Computed values

Ra$_2$MnBr$_6$ in P2$_1$/c / HSE06 / calculated least direct gap: 4.83 eV / calculated band gap with spin-orbit coupling: 4.77 eV
BaSrSb in P4/nmm / r2SCAN+rVV10 / elastic constant (C11): 51.8 GPa / elastic constant (C12): 18.3 GPa / elastic constant (C13): 13.2 GPa / elastic constant (C33): 65.9 GPa / elastic constant (C44): 14.8 GPa / elastic constant (C66): 29.3 GPa